First-principles data

a vertical PbBi₂Te₄/Bi₂Te₂S heterostructure of monolayers was studied in r2SCAN+rVV10, where its binding energy equals 14.32 meV/Å² and its spacing equals 3.581 Å.
Mg(OH)2 on GaSe was studied in r2SCAN+rVV10, where its binding energy equals 12.5 meV/Å², its spacing equals 2.49 Å and its interface dipole equals -0.124 eV.
Within r2SCAN+rVV10, a vertical MoS₂/PtSTe heterostructure of monolayers is found to have a binding energy of 16.4 meV/Å², a spacing of 3.63 Å and an interface dipole of 0.171 eV.
a vertical PtTeSe/In2Se3-oct heterostructure of monolayers was studied in r2SCAN+rVV10, where its binding energy equals 14.89 meV/Å², its spacing equals 3.325 Å and its interface dipole equals -0.047 eV.
a vertical TeO₂/InSe heterostructure of monolayers was studied in r2SCAN+rVV10, where its binding energy equals 13.1 meV/Å², its spacing equals 3.13 Å and its interface dipole equals -0.0390 eV.
Within r2SCAN+rVV10, a vertical BiBrTe/MoTeSe heterostructure of monolayers is found to have a binding energy of 14.18 meV/Å², a spacing of 3.584 Å and an interface dipole of -0.049 eV.
Within r2SCAN+rVV10, a vertical In2Se3-tet/HfS₂ heterostructure of monolayers is found to have a binding energy of 12.96 meV/Å², a spacing of 3.375 Å and an interface dipole of -0.102 eV.
a vertical SnSe/ZnPS₃ heterostructure of monolayers was studied in r2SCAN+rVV10, where its binding energy equals 16.14 meV/Å², its spacing equals 3.465 Å and its interface dipole equals 0.065 eV.
Within r2SCAN+rVV10, a vertical InOBr/SiH heterostructure of monolayers is found to have a binding energy of 6.91 meV/Å², a spacing of 2.77 Å and an interface dipole of -0.0114 eV.
Within r2SCAN+rVV10, a vertical PbI₂/arsenene heterostructure of monolayers is found to have a binding energy of 9.49 meV/Å², a spacing of 3.762 Å and an interface dipole of -0.059 eV.
a vertical HfSe₃/GaSe heterostructure of monolayers was studied in r2SCAN+rVV10, where its binding energy equals 14.34 meV/Å², its spacing equals 3.556 Å and its interface dipole equals -0.029 eV.